DFT results

1. LaBi₅O₉ [Cm], holes: HSE06+SOC thermopower at 600 K for a doping level of 1e+18 cm⁻³ 726 μV/K, thermopower at 600 K for a doping level of 1e+19 cm⁻³ 528 μV/K, thermopower at 600 K for a doping level of 1e+20 cm⁻³ 328 μV/K, thermopower at 600 K for a doping level of 1e+21 cm⁻³ 118 μV/K
2. BaCa₂Ga₂Al₃ [P6₃/mmc]: DFT-r2SCAN main component Vzz of the EFG tensor at Al 0.58 ×10²¹ V/m², Al-site field-gradient asymmetry parameter 0.22, Al quadrupolar coupling magnitude 2.07 MHz, max. NQR freq. (Al) 0.614 MHz
3. Ba₂HfSe₃S [Immm]: r2SCAN+rVV10 elastic tensor component C11 124 GPa, elastic tensor component C12 27.3 GPa, elastic tensor component C13 31.3 GPa, elastic tensor component C22 121 GPa, elastic tensor component C23 23.5 GPa, elastic tensor component C33 107 GPa
4. Nb₂PdS₆ [C2/m], dilute fluorine-for-sulfur substitution: r2SCAN+rVV10 (remark: with a chemical potential of -0.32 eV for the replaced atom) heat of solution with respect to the pure elemental solute -2.89 eV
5. maricite sodium iron phosphate, at 600 K: r2SCAN+U lattice thermal conductivity 2.0 W/mK, lattice contribution to thermal conductivity in the isotopically pure limit 2.1 W/mK, lattice thermal conductivity κL for 100 nm grains 1.9 W/mK, phonon thermal diffusivity 0.64 mm²/s, ρc_v 3.21 MJ/(m³ K), heat-capacity-weighted anharmonic phonon linewidth as a percentage of frequency 5.4
6. CaGd₄ON₄ [I4/m]: DFT-r2SCAN average gadolinium spin moment with its induced spin polarisation included 7 μB
7. BaAg₂SiTe₃Se [Cm]: DFT-HSE06 high-frequency relative permittivity 7.35, refractive index (RI) 2.71, Δn 0.290, sub-gap reflectivity R 0.213, optical polarizability 39.0 Å³ per formula unit
8. BaMgZn₂F₈ [P-1], holes: r2SCAN+SOC thermopower at 600 K for a doping level of 1e+18 cm⁻³ 826 μV/K, thermopower at 600 K for a doping level of 1e+19 cm⁻³ 628 μV/K, thermopower at 600 K for a doping level of 1e+20 cm⁻³ 430 μV/K, thermopower at 600 K for a doping level of 1e+21 cm⁻³ 235 μV/K
9. tetragonal Ca₃Mn₂Ge₃O₁₂ garnet, at 600 K: r2SCAN+U 50% quantile of the κL-weighted phonon frequency distribution 53 cm^-1, 90% quantile of the κL-weighted phonon frequency distribution 200 cm^-1
10. Ca₉As₃N₂ [P-3m1]: DFT-r2SCAN enthalpy of formation -1.07 eV per atom
11. Rb₂NiIO₆ [C2/m]: DFT-r2SCAN density-of-states mass of conduction electrons 10 m0, effective DOS Nc (T = 300 K) 8.1e+20 cm⁻³, E(next same-spin CB) − E(lowest CB) 0.81 eV, density of states effective mass of holes 22 m0, hole effective density of states (Nv) at 300 K 2.6e+21 cm⁻³, spacing between the uppermost valence band and the next one of like spin 0.45 eV
12. LiInRh4O8 [F-43m], holes: HSE06+SOC thermopower at 900 K for a doping level of 1e+18 cm⁻³ 888 μV/K, thermopower at 900 K for a doping level of 1e+19 cm⁻³ 690 μV/K, thermopower at 900 K for a doping level of 1e+20 cm⁻³ 491 μV/K, thermopower at 900 K for a doping level of 1e+21 cm⁻³ 294 μV/K
13. Y₁₂Ni₆Pd [Im-3]: DFT-r2SCAN average Bader volume of Y 20.0 Å3, average Bader volume of Ni 25.4 Å3, average Bader volume of Pd 42.2 Å3
14. Ti₂ZnGa [P4/mmm], neutral gallium-on-zinc antisite, 32-atom cell, from the pure elements: DFT-PBEsol formation energy -0.58 eV
15. TbWB₄ [Pbam], at 600 K: DFT-r2SCAN median mean free path (MFP) of heat-conducting phonons 86 nm, thermal-conductivity-weighted median phonon group velocity 3.9 km s⁻¹, κ-weighted median phonon relaxation time 22 ps
16. Na₅Pr₄Si₄O₁₆F [I-4], sodium monovacancy, site 2a at 0 0 0, in the growth that favours it most: r2SCAN with HSE06 band edges (remark: further charges may be stable) formation energy at the VBM for charge state 0 1.81 eV, formation energy at the VBM for charge state -1 3.10 eV
17. HfTa₂C₃ [Immm], (103) surface: DFT-r2SCAN surface energy 1.78 J m-2
18. FrTlF2 [C2/m]: DFT-r2SCAN average volume per atom 26.5 Å³/atom
19. InAl₂N₃ [P3m1], +1% uniaxial strain along [0001]: PET-OMat-S (machine-learned potential) average volume per atom 12.4 Å³/atom
20. LuSi [Cmcm]: DFT-r2SCAN Fermi-level density of states 0.42 per eV per atom
21. Ge₃AsP [C2/m]: DFT-HSE06 calculated energy band gap 0.49 eV
22. Li₂Co(CO₃)₂ [Fdd2]: DFT-r2SCAN maximum on-site magnetic moment 2.53 μB, magnetic polarization J 0.00 T, lowest energy among non-FM spin configurations, referenced to FM -1 meV per magnetic atom
23. RbTbS₂ [R-3m]: r2SCAN+rVV10 hole eff. mass (ab plane) 0.62 m0, hole effective mass along [001] 4.2 m0
24. Al₇C₃N₃ [P6₃mc], N 1s core electrons, reference: TiN, in space group 225: DFT-r2SCAN core-level binding energy referenced to the Fermi level 397.45 eV, XPS binding energy shift 0.28 eV, initial-state contribution to the core-level shift -0.68 eV, core-level shift due to final-state effects 0.96 eV
25. Gd2MoO6 [C2/c]: r2SCAN+U with independent particles and r2SCAN+U's gap variation of the optical absorption onset with polarisation 0.09 eV, electronic contribution to the relative permittivity at the independent-particle level 5.12, linear absorption coefficient at a wavelength of 589 nm 0.00 per μm, maximum theoretical power conversion efficiency (PCE) of a solar absorber layer 100 nm thick 2.6 %
26. SrBi2O4 [C2/m], interstitial O: r2SCAN+rVV10 with HSE06 band edges zero-phonon line (ZPL) for hole capture at q = -1 1.90 eV, lattice reorganization energy λ (h⁺ capture, initial q = -1) 0.89 eV, average phonon energy ⟨ħω⟩ for hole trapping at a defect of charge -1 49 meV, Huang–Rhys factor (lower bound) for hole capture in the -1 charge state 18.1
27. Zr₂NbMoC₄ [R3m]: DFT-r2SCAN interband contribution to ε2 at 3 eV 12, interband contribution to ε2 at 5 eV 11
28. TaMo₆ [R-3]: DFT-r2SCAN average QTAIM charge of Ta 0.48 e, average QTAIM charge of Mo -0.08 e
29. Mn₂GaS₄ [Fd-3m]: DFT-HSE06 calculated single-spin-channel band gap 1.49 eV
30. Nb5VSn2 [P-4m2]: DFT-r2SCAN ρ 8.56 g cm⁻³
31. Cu₃TaSe₂Te₂ [Cmm2]: DFT-r2SCAN lowest q = 0 optical phonon frequency ν_opt (minus sign if imaginary) 66.50 cm^-1, average lattice thermal conductivity at 300 K 4.122 W/mK, lattice thermal conductivity (κxx + κyy + κzz)/3 at 300 K with one isotope per element 4.161 W/mK
32. EuFCl [P4/nmm]: DFT-PBEsol average volume per atom 18.6 Å³/atom